DFT results

compound	space group	theory	result	expt.
TlU₂O₆	#74	r2SCAN+U shifted to the HSE06 gap	long-wavelength refractive index 2.03; electronic dielectric constant 4.12; optical constant n at 589 nm 2.10; long-wavelength birefringence 0.025; refractive-index anisotropy at 589 nm 0.030; Abbe number (νd) 21	-
SrVMoO₆	#1	r2SCAN+U shifted to the HSE06 gap	long-wavelength refractive index 2.11; electronic dielectric constant 4.45; optical constant n at 589 nm 2.20; long-wavelength birefringence 0.284; refractive-index anisotropy at 589 nm 0.346; direct absorption onset at α = 1 μm⁻¹ 2.64 eV	-
C4H4CaO6	C2/c	r2SCAN+rVV10 shifted to the HSE06 gap	long-wavelength refractive index 1.64; electronic dielectric constant 2.71; optical constant n at 589 nm 1.66; long-wavelength birefringence 0.113; refractive-index anisotropy at 589 nm 0.117; Abbe number (νd) 62	-
Sr2Cu2Cl7	C2/m	r2SCAN+rVV10 shifted to the HSE06 gap	long-wavelength refractive index 2.05; electronic dielectric constant 4.21; optical constant n at 589 nm 1.20; long-wavelength birefringence 0.791; refractive-index anisotropy at 589 nm 1.748; direct absorption onset at α = 1 μm⁻¹ 1.13 eV	-
KCu₂ICl₂	#11	r2SCAN+rVV10 shifted to the HSE06 gap	long-wavelength refractive index 1.97; electronic dielectric constant 3.87; optical constant n at 589 nm 2.03; long-wavelength birefringence 0.078; refractive-index anisotropy at 589 nm 0.098; Abbe number (νd) 22	-
NaTlTcCl₆	#163	r2SCAN+rVV10 shifted to the HSE06 gap	long-wavelength refractive index 1.99; electronic dielectric constant 3.95; optical constant n at 589 nm 2.13; long-wavelength birefringence 0.023; refractive-index anisotropy at 589 nm 0.043; direct absorption onset at α = 1 μm⁻¹ 2.61 eV	-
Li₄InOsO₆	#5	r2SCAN shifted to the HSE06 gap	long-wavelength refractive index 2.07; electronic dielectric constant 4.28; optical constant n at 589 nm 2.17; long-wavelength birefringence 0.138; refractive-index anisotropy at 589 nm 0.210; Abbe number (νd) 11	-
LiYF4	I41/a	r2SCAN shifted to the HSE06 gap	long-wavelength refractive index 1.48; electronic dielectric constant 2.19; optical constant n at 589 nm 1.49; long-wavelength birefringence 0.013; refractive-index anisotropy at 589 nm 0.013; Abbe number (νd) 100	refractive index = 1.448 (at 1053 nm)
Na₃LaY₂Te₆	#12	r2SCAN+rVV10 shifted to the HSE06 gap	long-wavelength refractive index 2.58; electronic dielectric constant 6.68; optical constant n at 589 nm 2.90; long-wavelength birefringence 0.149; refractive-index anisotropy at 589 nm 0.259; direct absorption onset at α = 1 μm⁻¹ 2.80 eV	-
NaBa₃FeO₆	#167	r2SCAN+U shifted to the HSE06 gap	long-wavelength refractive index 2.24; electronic dielectric constant 5.04; optical constant n at 589 nm 2.47; long-wavelength birefringence 0.002; refractive-index anisotropy at 589 nm 0.010; direct absorption onset at α = 1 μm⁻¹ 2.68 eV	-
Sr₃Al₂HfO₈	#164	r2SCAN shifted to the HSE06 gap	long-wavelength refractive index 1.81; electronic dielectric constant 3.29; optical constant n at 589 nm 1.84; long-wavelength birefringence 0.043; refractive-index anisotropy at 589 nm 0.044; Abbe number (νd) 45	-
Na₃ScCr₂Te₆	#12	r2SCAN+rVV10 shifted to the HSE06 gap	long-wavelength refractive index 3.10; electronic dielectric constant 9.60; optical constant n at 589 nm 3.46; long-wavelength birefringence 0.464; refractive-index anisotropy at 589 nm 0.585; direct absorption onset at α = 1 μm⁻¹ 1.44 eV	-
BaUPO₂	#63	r2SCAN shifted to the HSE06 gap	long-wavelength refractive index 2.53; electronic dielectric constant 6.41; optical constant n at 589 nm 3.08; long-wavelength birefringence 0.287; refractive-index anisotropy at 589 nm 0.839; direct absorption onset at α = 1 μm⁻¹ 2.09 eV	-
LiAlP₂Se₆	#5	r2SCAN+rVV10 shifted to the HSE06 gap	long-wavelength refractive index 2.64; electronic dielectric constant 6.96; optical constant n at 589 nm 2.84; long-wavelength birefringence 0.463; refractive-index anisotropy at 589 nm 0.590; Abbe number (νd) 10	-
PbHF₃	#11	r2SCAN shifted to the HSE06 gap	long-wavelength refractive index 1.73; electronic dielectric constant 3.01; optical constant n at 589 nm 1.76; long-wavelength birefringence 0.057; refractive-index anisotropy at 589 nm 0.059; Abbe number (νd) 43	-
LaScMoO₆	#149	r2SCAN shifted to the HSE06 gap	long-wavelength refractive index 2.18; electronic dielectric constant 4.77; optical constant n at 589 nm 2.27; long-wavelength birefringence 0.057; refractive-index anisotropy at 589 nm 0.061; Abbe number (νd) 18	-
Sr₂PtSnO₆	#14	r2SCAN shifted to the HSE06 gap	long-wavelength refractive index 2.28; electronic dielectric constant 5.19; optical constant n at 589 nm 2.44; long-wavelength birefringence 0.023; refractive-index anisotropy at 589 nm 0.028; direct absorption onset at α = 1 μm⁻¹ 2.76 eV	-
indium monosulfide (InS)	#160	r2SCAN+rVV10 shifted to the HSE06 gap	long-wavelength refractive index 2.57; electronic dielectric constant 6.59; optical constant n at 589 nm 2.78; long-wavelength birefringence 0.131; refractive-index anisotropy at 589 nm 0.225; direct absorption onset at α = 1 μm⁻¹ 1.74 eV	-
Ca₅Mo₂N₇	#2	r2SCAN shifted to the HSE06 gap	long-wavelength refractive index 2.41; electronic dielectric constant 5.83; optical constant n at 589 nm 2.59; long-wavelength birefringence 0.193; refractive-index anisotropy at 589 nm 0.277; direct absorption onset at α = 1 μm⁻¹ 2.32 eV	-
chromium thiophosphate (CrPS₄)	#12	r2SCAN+rVV10 shifted to the HSE06 gap	long-wavelength refractive index 3.20; electronic dielectric constant 10.2; optical constant n at 589 nm 3.74; long-wavelength birefringence 0.683; refractive-index anisotropy at 589 nm 1.375; direct absorption onset at α = 1 μm⁻¹ 0.85 eV	-
Rb2CaNiF6	Fm-3m	r2SCAN+U shifted to the HSE06 gap	long-wavelength refractive index 1.49; electronic dielectric constant 2.22; optical constant n at 589 nm 1.50; Abbe number (νd) 93; direct absorption onset at α = 1 μm⁻¹ 6.93 eV; computed optical absorption onset relative to Eg 0.26 eV	-
Rb₃SbSe₃	#198	r2SCAN+rVV10 shifted to the HSE06 gap	long-wavelength refractive index 2.09; electronic dielectric constant 4.38; optical constant n at 589 nm 2.24; Abbe number (νd) 8.8; direct absorption onset at α = 1 μm⁻¹ 3.17 eV; computed optical absorption onset relative to Eg 0.03 eV	-
CaAgGaF₆	#163	r2SCAN shifted to the HSE06 gap	long-wavelength refractive index 1.48; electronic dielectric constant 2.20; optical constant n at 589 nm 1.49; long-wavelength birefringence 0.021; refractive-index anisotropy at 589 nm 0.022; Abbe number (νd) 75	-
RhNbO₄	#12	r2SCAN shifted to the HSE06 gap	long-wavelength refractive index 2.49; electronic dielectric constant 6.20; optical constant n at 589 nm 2.73; long-wavelength birefringence 0.353; refractive-index anisotropy at 589 nm 0.686; direct absorption onset at α = 1 μm⁻¹ 2.67 eV	-
Fe(SO₄)₂	#1	r2SCAN+U shifted to the HSE06 gap	long-wavelength refractive index 3.30; electronic dielectric constant 10.9; optical constant n at 589 nm 1.77; long-wavelength birefringence 0.637; refractive-index anisotropy at 589 nm 0.356; direct absorption onset at α = 1 μm⁻¹ 0.47 eV	-
NaSn2(AsO4)3	R-3c	r2SCAN shifted to the HSE06 gap	long-wavelength refractive index 1.67; electronic dielectric constant 2.80; optical constant n at 589 nm 1.69; long-wavelength birefringence 0.019; refractive-index anisotropy at 589 nm 0.019; Abbe number (νd) 44	-
Ba₂CmF₈	#12	r2SCAN shifted to the HSE06 gap	long-wavelength refractive index 1.69; electronic dielectric constant 2.85; optical constant n at 589 nm 1.79; long-wavelength birefringence 0.075; refractive-index anisotropy at 589 nm 0.133; direct absorption onset at α = 1 μm⁻¹ 2.51 eV	-
AlGeBr₅	#9	r2SCAN+rVV10 shifted to the HSE06 gap	long-wavelength refractive index 1.96; electronic dielectric constant 3.86; optical constant n at 589 nm 2.05; long-wavelength birefringence 0.065; refractive-index anisotropy at 589 nm 0.096; Abbe number (νd) 16	-
Cr₅Al	#65	r2SCAN shifted to the HSE06 gap	long-wavelength refractive index 5.98; electronic dielectric constant 35.8; optical constant n at 589 nm 3.76; long-wavelength birefringence 0.612; refractive-index anisotropy at 589 nm 0.316; direct absorption onset at α = 1 μm⁻¹ 0.41 eV	-
Sb₂TeS₂	#166	r2SCAN+rVV10 shifted to the HSE06 gap	long-wavelength refractive index 4.66; electronic dielectric constant 21.7; optical constant n at 589 nm 6.17; long-wavelength birefringence 0.328; refractive-index anisotropy at 589 nm 1.403; direct absorption onset at α = 1 μm⁻¹ 1.29 eV	-
C₂H₇GdO₈S	#2	r2SCAN+rVV10 shifted to the HSE06 gap	long-wavelength refractive index 1.63; electronic dielectric constant 2.64; optical constant n at 589 nm 1.64; long-wavelength birefringence 0.061; refractive-index anisotropy at 589 nm 0.064; Abbe number (νd) 77	-
Rb₂BeCl₄	#11	r2SCAN+rVV10 shifted to the HSE06 gap	long-wavelength refractive index 1.62; electronic dielectric constant 2.63; optical constant n at 589 nm 1.64; long-wavelength birefringence 0.005; refractive-index anisotropy at 589 nm 0.006; Abbe number (νd) 56	-